Computed values

[DFT-r2SCAN] Sc₅Si₃ (P6₃/mcm, #193), (10-11)-oriented surface, outermost layer half a layer of Sc, subsurface Si: E_surf = 1.6 J/m2
[DFT-r2SCAN] MgNiN (P4/mmm, #123): elastic constant C11 = 213 GPa, elastic constant C12 = 52.9 GPa, elastic constant C13 = 65.0 GPa, elastic constant C33 = 595 GPa, elastic constant C44 = 53.1 GPa, elastic constant C66 = 66.6 GPa
[DFT-r2SCAN] MgRuSi (Fdd2): total magnetic moment per atom = 0.0 μB per atom
[r²SCAN+rVV10] C11H11I2N5O4 (C2/c): electric field gradient V_zz at I = 176 ×10²¹ V/m², asymmetry parameter of the electric field gradient at I = 0.03, magnitude of the I quadrupole coupling constant = 2921 MHz, max. NQR freq. (I) = 876 MHz
[r²SCAN+U and HSE06] Sr4Mn3O10 (Cmce): static ε_r = 20
[r²SCAN+rVV10] Ba₆RhAu (C2/m, #12): DOS at E_F = 0.71 per eV per atom
[DFT-r2SCAN] Sc₃Ru₂Ge (P4/mmm, #123): reflectance at 450 nm = 47 %, reflectance at 550 nm = 49 %, reflectance at 633 nm = 56 %, reflectance at 650 nm = 58 %
[DFT-r2SCAN] Sr₆RhAu₂ (P2₁/c, #14): calculated SOC-corrected band gap = 0.00 eV
[r²SCAN+U] LiIn₂CrF₆ (Fm-3m, #225): local magnetic moment on Cr = 2.42 Bohr magnetons
[DFT-r2SCAN] AuSbO₃ (C2/m, #12): arithmetic mean of the phonon frequencies = 351 cm^-1, Debye characteristic temperature from the first moment of the phonon spectrum = 673 K, largest gap in the phonon spectrum = 86 cm^-1, zero-point vibrational energy = 65.2 meV atom⁻¹, constant-volume specific heat capacity at 298 K = 0.258 kJ/(kg K)
[DFT-r2SCAN] TiMnFeGa (F-43m, #216): distance between the nearest iron and gallium atoms = 2.61 angstrom, distance between the nearest manganese and gallium atoms = 2.61 angstrom, distance between the nearest titanium and manganese atoms = 2.61 angstrom
[r²SCAN+rVV10] BaGa2Sb2 (R-3m): electric field gradient V_zz at Ga = -5.49 ×10²¹ V/m², asymmetry parameter of the electric field gradient at Ga = 0.00, magnitude of the Ga quadrupole coupling constant = 22.7 MHz, max. NQR freq. (Ga) = 11.4 MHz, electric field gradient V_zz at Sb = -16.3 ×10²¹ V/m²